HISS gives YCaB2O6 in R-3 (remark: without LO-TO splitting) a top optical phonon of 1286 cm⁻¹.

DFT-LDA predicts that beta-O in R-3m (+2% biaxial strain in the (0001) plane) (remark: doubtful) has a hole mass (harmonic mean over directions) of 3.191 m_e.

r2SCAN+U predicts that ordered In0.5Al0.5CrO3 in R3 has a bulk over shear modulus of 2.01, a longitudinal sound speed of 8.13 km/s, a transverse sound speed of 4.45 km/s, a mean sound speed of 4.96 km/s, a Debye temperature of 683 K and a minimum lattice thermal conductivity of 2.0 W/(m K).

r2SCAN+rVV10 predicts that C20H10O2 in C2/c has an electron density of states mass of 9.8 m_e, an effective density of conduction states at 300 K of 7.7e+20 per cm³, a distance to the next conduction band of 0.00 eV, a hole mass of 13 m_e, a hole density of states mass of 12 m_e and an effective density of valence states at 300 K of 1e+21 per cm³.

r2SCAN+rVV10 gives USc2Na2Se6 in C2/m an electron mass (at 4° from a) of 7.1 m_e, an electron mass (along b) of 11 m_e and an electron mass (at 4° from the normal to the ab plane) of 36 m_e.

r2SCAN+rVV10 predicts that EuRbSiS4 in P212121 (temp. 300 K) has a median free path (heat carriers) of 21 nm, a median speed (heat carriers) of 1.8 km/s and a median lifetime (heat carriers) of 11 ps.

DD-RSH-CAM with spin-orbit coupling gives Rh2O3 in R-3c a calculated excess of the least direct gap over the band gap by DD-RSH-CAM of 0.18 eV.

r2SCAN meta-GGA predicts that LaYMnRh2 in Pmmm has a density of states within about 0.4 eV of the Fermi level of 0.670 states/eV per atom, a spin polarisation near the Fermi level of -16.57 % and a largest spin moment on one atom of 4.027 μB.

HSE06 hybrid DFT predicts that ordered CdS0.2Se0.2Te0.6 in R3m (-0.8% strain applied along the [0001] axis) has a calculated smallest direct gap of 1.018 eV, an energy relative to the unstrained cell of 0.370 meV/atom and a uniaxial stress, positive in tension of -0.460 GPa.

revM11 predicts that BS in P-3m1 has a calculated smallest direct gap of 9.249 eV and a median energy of the optical transitions of 13.48 eV.

r2SCAN with HSE06 band edges gives a vacancy on the mercury sublattice in ordered Hg0.5Cd0.25Zn0.25S in I-42m (growth conditions most conducive to defect formation) a formation energy with Fermi level at valence band top (charge +4) of 0.91 eV, a formation energy with Fermi level at valence band top (charge +2) of 0.97 eV, a formation energy with Fermi level at valence band top (charge 0) of 1.91 eV and a formation energy with Fermi level at valence band top (charge -2) of 3.27 eV.

r2SCAN meta-GGA gives the (1 1 2) surface of tetragonal CrB (B-terminated, with Cr beneath) a moment within spheres of topmost atoms (Cr) of 0.51 μB.

r2SCAN meta-GGA gives Sn2Sc4CN in P-3m1 a reflectance (450 nm) of 46 %, a reflectance (550 nm) of 51 %, a reflectance (633 nm) of 56 % and a reflectance (650 nm) of 55 %.

r2SCAN meta-GGA gives In5MoHf6 in Cmmm an interband ε2 (0.5 eV) of 69, an interband ε2 (0.75 eV) of 42, an interband ε2 (1 eV) of 35, an interband ε2 (1.25 eV) of 26, an interband ε2 (1.5 eV) of 22 and an interband ε2 (2 eV) of 22.

r2SCAN meta-GGA gives 121Sb Mössbauer spectroscopy of MnTi3Sb2P6O24 in P1 a mean isomer shift against InSb of -6.75 mm/s.

HSE06+SOC predicts that In2CuAgTe4 in I-4 has a undoped Seebeck coefficient (600 K) of -413 μV/K and a undoped Seebeck coefficient (900 K) of -264 μV/K.